{"formula": "SrCrNiP2", "sg": "F222", "xc": "MACE-MPA-0 (machine-learned potential)", "unit cell volume [Å³]": 355.1, "number of atoms in the cell": 20, "volume per atom [Å³]": 17.75}
{"formula": "Cr2SiB2", "sg": "Cmmm", "xc": "r²SCAN", "unit cell volume [Å³]": 87.50, "number of atoms in the cell": 10}